First-principles data

Boltzmann equation in the hybrid HSE06, with Li's mass set to 108 run on Li2CdGeTe4 in I-42m, temperature: 300, mass of: Li, mass: 108.0 finished: proportion of lattice thermal conductivity due to interband phonon tunnelling at 300 K (Boltzmann transport, HSE06, modified mass for one element) = 3.82 %, relative contribution of four-phonon processes to the scattering of heat-carrying modes at 300 K, from the HSE06 Boltzmann transport equation with the atomic mass of one element modified = 15.8 %, κL-weighted median phonon MFP at 300 K (HSE06 BTE, one element's atomic mass modified) = 56.1 nm, a-axis lattice thermal conductivity at 300 K (BTE, HSE06, atomic mass of one element modified) = 2.37 W/m·K, b-axis lattice thermal conductivity κ_lat at 300 K with mass substitution on one element (HSE06, phonon BTE) = 2.37 W/m·K, c-axis lattice thermal conductivity κl at T = 300 K from Boltzmann transport with the HSE06 hybrid functional and a modified mass for one element = 1.36 W/m·K